Computed values

According to PBEsol+SOC, Pu4CeCo3 (I4/mcm) has a magnetic moment per atom of 2.2 μB per atom.

According to r²SCAN, cubic double perovskite Ba2GdRuO6 has a closest Ru–O contact distance of 1.95 Å, a closest Gd–O contact distance of 2.25 Å and a closest Ba–O contact distance of 2.98 Å.

According to r2SCAN+rVV10, TlZnInSe3 (P21/m) has a ΔE_hull of 62 meV per atom, an atomisation energy per atom of 3.12 eV atom⁻¹, a density of 6.50 g cm⁻³ and a formation energy per atom including spin-orbit coupling of -0.632 eV atom⁻¹.

According to r²SCAN, tetragonal Cu1 La1 Pt2 Sc1 (I-4m2) has a g(EF) of 0.47 per eV per atom.

At the HSE level, trigonal Ca1 Sb4 Te7 (P-3m1) shows a calculated energy band gap of 0.6 eV.

According to PBEsol+DMFT at 600 K with a fixed double counting, paramagnetic, ZrCoSi (Pnma) has a calculated paramagnetic-phase band gap from dynamical mean-field theory of 0.0 eV, a DMFT mass enhancement of 1.25, a linear specific-heat coefficient γ (DMFT, per f.u.) of 6.9 mJ/(mol K²), a largest instantaneous local magnetic moment along one axis from DMFT of 1.42 μ_B and a maximum persistent local magnetic moment along one axis in the paramagnetic state (DMFT) of 0.20 μ_B.

At the r²SCAN level, tetragonal B1 Co2 P1 Y1 (I4mm) shows a Re εr at 633 nm wavelength of 3.8 and an imaginary permittivity ε″ at 633 nm of 19.

According to HSE, the vacancy–C complex (V_As–C_As) in cubic BAs (F-43m) (remark: C_As–v_As(0) can rearrange into a lower defect; shallow levels aren't counted) has a highest charge state in which the defect is stable of 0 e.

At the r²SCAN level, triclinic Cu1 O3 Se1 (P-1) shows a ΔE to next VB (same spin) of 0.02 eV.

According to r2SCAN+U+rVV10, triclinic I6 In2 Rb1 Ti1 (P1) has a closest Ti–I contact distance of 2.81 Å, a closest In–I contact distance of 3.29 Å and a closest Rb–I contact distance of 3.52 Å.

According to GGA-PBEsol, hexagonal Fe6 Mn1 Pt1 (P-6m2) (remark: doubtful) has a ΔEf of 0.0 eV atom⁻¹.

At the r2SCAN+rVV10 level, monoclinic Cs1 F1 Se2 Th1 (P21/m) shows an occupation n_5p per Cs atom of 6.0, a cesium 5p band centre (filled states only, valence band top at zero) of -7.13 eV, an occupation n_6d per Th atom of 2.0, a thorium 6d band centre (filled states only, valence band top at zero) of -2.71 eV, an occupation n_5f per Th atom of 0.6 and a thorium 5f band centre (filled states only, valence band top at zero) of -1.28 eV.

At the r2SCAN+rVV10 with HSE06 band edges level, the ZnSnP2 (101) [I-42d]/AgInS2 (101) [I-42d] heterojunction, fit 2 (remark: this method missed its lab check) shows a VBO (ZnSnP2 relative to AgInS2) of 0.57 eV and a CBO (ZnSnP2 relative to AgInS2) of 0.83 eV.

According to HSE, a Sn self-interstitial (Sn_i) in triclinic In4 O12 Sn3 (P1) (remark: further charges may be stable) has a (4+/3+) defect level above the top of the valence band of 2.60 eV, a (4+/3+) defect level below the bottom of the conduction band of 0.14 eV, a (3+/2+) defect level above the top of the valence band of 2.67 eV, a (3+/2+) defect level below the bottom of the conduction band of 0.08 eV, a (2+/+) defect level above the top of the valence band of 2.71 eV and a (2+/+) defect level below the bottom of the conduction band of 0.04 eV.

At the HSE06 with spin–orbit coupling level, InP/In0.75Al0.25As0.625P0.375 on InP(001) shows a CBO (In0.75Al0.25As0.625P0.375 relative to InP) of 0.042 eV, a VBO (InP relative to In0.75Al0.25As0.625P0.375) of -0.192 eV, a calculated bandgap of InP of 1.384 eV and a calculated bandgap of In0.75Al0.25As0.625P0.375 of 1.234 eV.

According to r2SCAN+rVV10, orthorhombic Ba1 Cu1 La1 S3 (Cmcm) has a ΔE_hull of 19 meV per atom, an atomisation energy per atom of 5.30 eV atom⁻¹ and a density of 4.87 g cm⁻³.

According to r2SCAN+rVV10, tetragonal ordered PdGe0.5Si0.5 (P4mm) has a calculated energy band gap of 0.0 eV.

At the HSE06 with r2SCAN's spin-orbit shift level, 1L-LaOI/1L-Mo0.5W0.5S2 shows a calculated bandgap of Mo0.5W0.5S2 of 2.05 eV and a calculated bandgap of LaOI of 4.50 eV.

According to r²SCAN, orthorhombic B4 Mg1 Os3 (Cmcm) has a bare intraband plasma frequency ħω_p of 3.54 eV, a lowest principal unscreened plasma frequency of 1.92 eV, an opaque-surface solar absorptance α_sol of 55 %, a daylight transmittance of a 10 nm film of 32 %, a spectral width of the hyperbolic regime of 0.37 eV and a mean interband ε″ (800–2500 nm) of 14.

According to r²SCAN, orthorhombic Ta1 V1 W1 (101) (Imma) (terminated by half a layer of Ta over V) has an E_vac − EF of 3.8 eV.

According to HSE, orthorhombic Cs1 K1 N4 Nb1 V1 (Pmm2) (superlattice period 2 + 2) has an average distance from Nb to its 4 nearest neighbors of 1.907 Å.

At the r2SCAN with HSE06 band edges level, the Zn vacancy (V_Zn) in tetragonal ordered Hg0.5Zn0.5S (P-4m2) (remark: further charges may be stable) shows a (4+/2+) defect level above the top of the valence band of 0.22 eV, a (4+/2+) defect level below the bottom of the conduction band of 1.31 eV, a (2+/2-) defect level above the top of the valence band of 0.58 eV and a (2+/2-) defect level below the bottom of the conduction band of 0.95 eV.

According to r2SCAN+rVV10 and r2SCAN, CdBeTe2 (Cm) (remark: signs depend on the cell's orientation) has a piezoelectric strain tensor component d31 of -0.2 pC/N, a piezoelectric strain tensor component d32 of -0.3 pC/N, a piezoelectric strain tensor component d33 of 0.1 pC/N and a piezoelectric strain tensor component d35 of -1.4 pC/N.

According to spin-polarised G0W0 from r2SCAN, orthorhombic Cu1 O2 Pd1 (Pmna) (start: r²SCAN) has an energy of the lowest unoccupied d state above the CBM (G0W0 from r2SCAN) of 0.00 eV.